r2SCAN predicts that MnScHf3N5 (space group R3m) has a conventional cell volume (hexagonal axes) of 344.7 Å³ and a number of atoms in the cell of 30. HSE06 gives HfTiHg (space group P4/nmm) a volume of the unit cell (Z = 2) of 120.1 Å³ and a volume per atom of 20.01 Å³. PBEsol gives ZrSiGe₂ (space group P3m1, no. 156) a volume of the unit cell of 100.2 Å³ and a number of formula units Z of 1. HSE06 gives Hf2WAg (space group P4/mmm) a conventional cell volume of 77.30 Å³ and a number of atoms in the cell of 4. r2SCAN predicts that Ti4IrPd (space group P4/mmm) has a cell volume V (6 atoms) of 93.54 Å³. PBEsol gives TiMn7In (space group Imm2) (remark: doubtful) a cell volume of 220.4 Å³ and a number of formula units Z of 2. rVV10 gives AlGa₂B₂P₅ (space group R3m, no. 160) a unit cell volume (hexagonal axes) of 518.9 Å³ and a number of atoms in the cell of 30. HISS gives CaTl2Bi2 (space group Cmcm) (remark: doubtful: it relaxed to a cell whose proportions differ from the given one's by over 8%) a volume of the conventional unit cell of 628.2 Å³ and a number of formula units Z of 4. r2SCAN gives VP₂ (space group C2/m, no. 12) a unit-cell volume (Z = 4) of 163.4 Å³ and a volume per atom of 13.62 Å³. PBEsol predicts that GaAgSe₂ (space group Ama2, no. 40) has a unit cell volume (Z = 8) of 787.3 Å³. r2SCAN+D3(BJ) gives Sn₃GeSe₈ (space group P2/m, no. 10) a unit cell volume of 305.5 Å³, a number of formula units Z of 1 and a volume per atom of 25.46 Å³. r2SCAN gives NiNa₂H₄ (space group I4/mmm, no. 139) a conventional cell volume of 135.1 Å³ and a number of formula units Z of 2. PBEsol gives Ge2BiSbTe5 (space group P1) a volume of the unit cell (18 atoms) of 553.4 Å³. TM gives Y3InSc4Te4 (space group I4mm) a cell volume V (Z = 2) of 598.3 Å³. HSE06 predicts that Cr₅La₅O₁₄ (space group C2/c, no. 15) has a unit-cell volume of 1164 Å³, a number of formula units Z of 4 and a volume per atom of 12.13 Å³. vdW-DF-cx predicts that SbF (space group R-3m) has a unit cell volume (hexagonal axes) of 229.8 Å³ and a number of formula units Z of 6. PBEsol gives In2AuCl3 (space group P-3m1) a cell volume (Z = 1) of 157.0 Å³. PET-OMAD-S (machine-learned potential) gives GeSnPCl (space group R3m, no. 160) a unit cell volume (hexagonal axes, Z = 3) of 272.6 Å³ and a volume per atom of 22.72 Å³. PET-OMat-S (machine-learned potential) gives Ti₄MoNbSi₂C₈ (space group Pm, no. 6) a unit cell volume (Z = 1) of 202.0 Å³ and a volume per atom of 12.62 Å³. PBEsol predicts that ZnSeF (space group C2, no. 5) has a unit cell volume of 250.6 Å³ and a number of formula units Z of 4. r2SCAN predicts that AlZn₅Ni₆ (space group P2/m, no. 10) has a conventional cell volume of 139.1 Å³ and a number of atoms in the cell of 12. PBEsol predicts that NaLiTaNbO6 (space group R3) has a unit cell volume (hexagonal axes) of 339.3 Å³ and a number of formula units Z of 3. MACE-MPA-0 (machine-learned potential) predicts that BaTiAs2O8 (space group P-3) has a unit cell volume (12 atoms) of 183.3 Å³ and a volume per atom of 15.27 Å³. PET-OMat-S (machine-learned potential) predicts that omega-Zr (space group P6/mmm, no. 191) has a volume of the unit cell (3 atoms) of 69.50 Å³ and a volume per atom of 23.17 Å³.